Within r2SCAN, Li3Ni2MnO6 (lithium nickel manganese oxide) in #12 is found to have a formation energy from the elements of -1.80 eV/atom.
NaLiS (sodium lithium sulfide) in #198 was studied in vdW-DF3-opt2, where its formation energy from the elements equals -1.23 eV/atom.
GdMgAlTiO6 in Pc was studied in r2SCAN+U, where its formation energy from the elements equals -3.40 eV/atom.
Within r2SCAN, Na2GeO3 in C2/m is found to have a formation energy from the elements of -1.88 eV/atom.
NbReB2 (niobium rhenium boride) in #38 was studied in r2SCAN, where its formation energy from the elements equals -0.51 eV/atom.
Within rev-vdW-DF2, Ge2O3 in #148 is found to have a formation energy from the elements of -1.55 eV/atom.
BPS4 in I-4 was studied in MACE-MPA-0 (machine-learned potential), where its formation energy from the elements equals -0.26 eV/atom.
Within r2SCAN, YNiAsH in #156 is found to have a formation energy from the elements of -0.99 eV/atom.